First-principles data

hexagonal C3OsRe4W (P63mc) / r²SCAN / unit cell volume: 208.3 Å³ / number of atoms in the cell: 18
monoclinic InO4Rh (P21/c) / r²SCAN / unit cell volume (12 atoms): 139.8 Å³
trigonal CN2O2Y2 (P-3m1) / SevenNet-l3i5 (machine-learned potential) / unit cell volume: 99.87 Å³ / number of formula units Z: 1 / volume per atom: 14.27 Å³
trigonal Au2CuIn2Pd (P3m1) / PBEsol / unit cell volume: 101.8 Å³ / number of formula units Z: 1